DFT results

NiPd4Al5 [P4/mmm, No. 123] by r²SCAN → unit-cell volume (Z = 1) 137.2 Å³, volume per atom 13.72 Å³
Ba2FeS3 [Pnma, No. 62] by r²SCAN+rVV10 → volume of the unit cell 630.0 Å³, number of formula units Z 4
bcc In by MS2 → volume of the conventional unit cell 51.26 Å³, number of atoms in the cell 2
Sb2Se3 [Pnma, No. 62] by PET-MAD-S 1.6+D3(BJ) (machine-learned potential) → unit cell volume 557.2 Å³, number of formula units Z 4